First-principles data

With DFT (r2SCAN), we obtain for the (100) facet of SrPtSi in P213 (Pt termination above Sr) a work function of 3.30 eV. With r²SCAN+rVV10, we obtain for Sr3CaTe4 in Cmmm (T = 600 K) a frequency below which heat is carried (50%) of 49 cm-1 and a frequency below which heat is carried (90%) of 89 cm-1. With r²SCAN+rVV10, we obtain for the W(111)/1L WS2 contact (remark: the sheet didn't stay whole) a unrelaxed work of separation of 1.674 J/m², a spacing of 2.018 Å, a work function of the contact of 4.226 eV and a change of vacuum level on adding the sheet of 0.326 eV. Calculations on petedunnite (CaZnSi2O6) in C2/c (at 300 K) with DFT (r2SCAN) yield a cubic forces at classical thermal displacements percent of harmonic of 14, a four phonon percent of heat carrying phonons scattering of 9 and a tunnelling percent of conductivity of 11. Calculations on VO2 in I4/m (T = 600 K) with r²SCAN+U yield a lattice thermal conductivity (a) of 4.0 W/(m K), a lattice thermal conductivity (b) of 4.0 W/(m K) and a lattice thermal conductivity (c) of 8.9 W/(m K). With DFT (r2SCAN), we obtain for CaLa2Ta2N6 in I4/mmm a cohesive energy with spin-orbit coupling of 6.41 eV/atom. Calculations on hole-type charge carriers in LaInS3 in Pnma with r²SCAN + SOC (remark: The undoped crystal's own electrons and holes change the coefficient by 10 μV/K or more up to 10¹⁸ per cm³ at 900 K, and the second set's often at heavier doping and lower temperature too. Those values hang on the gap, and on giving electrons and holes the same relaxation time. r2SCAN usually makes a gap too narrow. HSE06 gives these bands a gap of 1.79 eV) yield a Seebeck coefficient at 300 K (doping 1e+18 per cm³) of 639 μV/K, a Seebeck coefficient at 300 K (doping 1e+19 per cm³) of 441 μV/K, a Seebeck coefficient at 300 K (doping 1e+20 per cm³) of 247 μV/K and a Seebeck coefficient at 300 K (doping 1e+21 per cm³) of 79 μV/K. Calculations on Hf3Ge in I-4 with DFT (r2SCAN) yield an energy of formation of -0.52 eV per atom. With r²SCAN+rVV10, we obtain for the (100) facet of Ta3Ir4Al2Sb3 in P-43m (remark: may be polar) a surface energy of 2.39 J/m². Calculations on LaInTe2 in Amm2 with r²SCAN+rVV10 yield a percent change of axes for 1 percent of volume (a) of 0.33, a percent change of axes for 1 percent of volume (b) of 0.33 and a percent change of axes for 1 percent of volume (c) of 0.34. With DFT-LDA, we obtain for ZrHfN2 in R-3m an energy of formation of -2.21 eV per atom. With r²SCAN+rVV10, we obtain for K2TlAuCl6 in P-1 an electron density of states mass of 0.93 m_e, an effective density of conduction states at 300 K of 2.2e+19 per cm³, a distance to the next conduction band of 2.78 eV, a hole mass of 0.94 m_e, a hole density of states mass of 1.3 m_e and an effective density of valence states at 300 K of 3.6e+19 per cm³. With r²SCAN+rVV10, we obtain for Pm-3m Rb3AuO(110) deposited on F-43m Li2AgSb(110) a work of separation of 0.25 J/m², a shortest distance across of 3.44 Å and an interface dipole of -2.01 eV. With r²SCAN+rVV10, we obtain for Cd3Te2Se in Cc a distance to the next valence band of 0.00 eV. Calculations on Pm-3m FeCo(110) on P63/mmc AgAlO2(10-10) with r²SCAN+rVV10 (remark: this method failed a lab check: work of separation) yield a work of separation of 1.92 J/m². With DFT (r2SCAN), we obtain for anatase (TiO2) (under uniaxial strain of +1.5% in the [100] direction) a static permittivity of 54.6. Experimentally, unstrained TiO2 (anatase, I41/amd) has a static permittivity of 31.